First-principles data

In2Sn2S5 (space group C2/m) was studied in r²SCAN+rVV10, where its single-layer ionisation potential equals 5.35 eV, its monolayer EA equals 4.45 eV, its vertical distance between the top and bottom atoms of a layer equals 6.38 Å, its interlayer d-spacing of the bulk equals 8.48 Å and its nearest atom-pair distance across the interlayer gap equals 3.06 Å.